Simulation summary

We ran PBEsol on SnSi6C3Ge4 (Cm) and found that its volume of the unit cell is 450.0 Å³ and its number of formula units Z is 2.

We ran r2SCAN on samarium arsenate (I41/amd) and found that its unit-cell volume (Z = 4) is 331.7 Å³ and its volume per atom is 13.82 Å³.

When LiZn2BS4 (I-42m) is calculated with r2SCAN, the unit-cell volume is 276.5 Å³ and the number of atoms in the cell is 16.

We ran HSE06 on MnCuZn6 (P4/mmm) and found that its unit-cell volume (8 atoms) is 115.4 Å³.

When CaZnGe2 (R-3m) is calculated with r²SCAN+D3(BJ)+SOC, the volume of the conventional unit cell (hexagonal axes) is 246.4 Å³ and the number of atoms in the cell is 12.

We ran r²SCAN+rVV10 on poly(dicarbon monofluoride) (P-3m1) and found that its cell volume V is 42.90 Å³ and its number of formula units Z is 2.

We ran r2SCAN on Ca3Ga2N4 (C2/c) and found that its cell volume is 491.0 Å³, its number of formula units Z is 4 and its volume per atom is 13.64 Å³.

We ran r²SCAN+rVV10 on Ba4NI4Br (I222) and found that its volume of the unit cell (Z = 2) is 836.4 Å³.

We ran r2SCAN on NpOSe (P4/nmm) and found that its volume of the conventional unit cell is 106.3 Å³, its number of formula units Z is 2 and its volume per atom is 17.71 Å³.

When In3GaS4 (P3m1) is calculated with PBE+D3(BJ), the cell volume is 200.6 Å³ and the number of atoms in the cell is 8.

We ran HSE06 on Cu2HgSnSe2S2 (C2) and found that its unit cell volume (Z = 2) is 371.0 Å³.

We ran r2SCAN on TiCuB (R3m) and found that its unit cell volume (hexagonal axes, 18 atoms) is 208.4 Å³.

We ran SevenNet-0 (machine-learned potential) on Ta4AlW5 (P4/mmm) and found that its cell volume V is 168.0 Å³ and its number of atoms in the cell is 10.

When titanium (I4/mmm) is calculated with PBE, the cell volume V is 34.30 Å³ and the number of atoms in the cell is 2.

When MgAg2SnS4 (P-42m) is calculated with r²SCAN+D3(BJ)-ATM, the unit-cell volume is 188.4 Å³, the number of atoms in the cell is 8 and the volume per atom is 23.55 Å³.

When Na2LiI3Br6 (C2/m) is calculated with HSE06, the conventional cell volume (24 atoms) is 863.8 Å³.

When Ta2Ru2PtCo3 (C2/m) is calculated with PBEsol, the unit cell volume (Z = 2) is 212.0 Å³.

When IrBe2Al (F-43m) is calculated with r2SCAN, the cell volume V (Z = 4) is 183.7 Å³.

When CoRhFeGa (Pmmm) is calculated with r2SCAN, the unit-cell volume (Z = 1) is 50.67 Å³.

We ran PBEsol on Zr2Pd2LiAg (Amm2) and found that its unit cell volume (Z = 2) is 206.1 Å³.

We ran PBEsol on Ti6Al2O (P-3m1) and found that its volume of the conventional unit cell is 132.1 Å³ and its number of atoms in the cell is 9.

We ran HISS on Cu2MnSiS3Te (Cm) (remark: not the ground state) and found that its volume of the unit cell (16 atoms) is 331.0 Å³.

We ran PBE on Sr2Rh3As (R-3m) and found that its unit cell volume (hexagonal axes) is 347.6 Å³ and its number of formula units Z is 3.

When LiAlSiS4 (I-4) is calculated with r2SCAN, the cell volume V is 298.2 Å³, the number of atoms in the cell is 14 and the volume per atom is 21.30 Å³.